Simulation summary

Task: estimate the r2SCAN+rVV10 result for Bi1 O2 Tl1 Xe1 [Cmcm].
Answer: total magnetic moment per formula unit 0.00 μB

Task: estimate the LMBJ result for Fe1 Li1 Mg1 O3 [Imm2].
Answer: total magnetic moment per formula unit 0.00 μB

Task: estimate the HSEsol result for Hg1 K1 P1 [P-6m2].
Answer: total magnetic moment per formula unit 0.00 μB

Task: estimate the PW91 result for rutile VO2 [P42/mnm].
Answer: total magnetic moment per formula unit 1.00 μB

Q: What does r2SCAN+rVV10 give for Cd1 Hg2 Se4 Zn1 [I-4]?
A: The total magnetic moment per formula unit is 0.00 μB.

Q: What does r2SCAN+rVV10 give for Cl1 Li1 O4 [R-3]?
A: The total magnetic moment per formula unit is 0.00 μB.

Q: What does DFT-r2SCAN give for Nd1 O5 Ru2 [C2/c] (remark: 4f moments left out)?
A: The total magnetic moment per formula unit is 0.00 μB.

Task: estimate the DFT (LDA) result for CaCoOS [Cmc21].
Answer: total magnetic moment per formula unit 0.00 μB

Task: estimate the DFT-r2SCAN result for Dy2 S6 Sc3 [C2/m] (remark: 4f moments left out).
Answer: total magnetic moment per formula unit 0.00 μB

Task: estimate the r2SCAN+rVV10 result for Na4CdAs2 [R-3m].
Answer: total magnetic moment per formula unit 0.00 μB

Q: What does DFT-PBEsol give for Ba1 C2 Co1 O6 [R-3m] (remark: other calculations of this phase find no net moment)?
A: The total magnetic moment per formula unit is 3.0 μB.

Q: What does DFT-r2SCAN give for Co3 Sc2 V1 [R-3m]?
A: The total magnetic moment per formula unit is 0.00 μB.

Task: estimate the r2SCAN+rVV10 result for Ac1 Cl6 Lu1 [P312].
Answer: total magnetic moment per formula unit 0.00 μB

Q: What does DFT-r2SCAN give for RuAlO4 [P21/c] (remark: other calculations of this phase find no net moment)?
A: The total magnetic moment per formula unit is 2.78 μB.

Task: estimate the DFT-HSE06 result for Al3 Co2 Mn1 [P4/mmm] (remark: other calculations of this phase find no net moment).
Answer: total magnetic moment per formula unit 3.42 μB

Task: estimate the DFT-r2SCAN result for Ca4ScN3 [R-3m].
Answer: total magnetic moment per formula unit 0.00 μB

Task: estimate the DFT-HSE06 result for Li3PO2F4 [P-421m].
Answer: total magnetic moment per formula unit 0.00 μB

Q: What does DFT (LDA) give for As2 Co2 La1 [I4/mmm]?
A: The total magnetic moment per formula unit is 1.54 μB.

Q: What does DFT-r2SCAN give for As2 C1 V4 [Pbam]?
A: The total magnetic moment per formula unit is 0.00 μB.

Q: What does r2SCAN+U give for BaLaFe2O6 [P4/mmm]?
A: The total magnetic moment per formula unit is 0.00 μB.

Q: What does PW91 give for Co2 Fe2 Ni3 Pd1 [Pmm2] (remark: another spin order may be lower)?
A: The total magnetic moment per formula unit is 11.07 μB.

Task: estimate the r2SCAN+U result for Fe5 K1 O8 [P4332].
Answer: total magnetic moment per formula unit 5.00 μB

Task: estimate the DFT-r2SCAN result for O2 Pt1 Zn1 [P42/mmc].
Answer: total magnetic moment per formula unit 0.00 μB

Q: What does DFT-r2SCAN give for Mn2 Ti6 V1 [C2/m]?
A: The total magnetic moment per formula unit is 0.00 μB.